We ran r2SCAN meta-GGA on BaMg2Sb2 in I4/mmm and found that its magnetic moment is 0.00 μB per formula unit.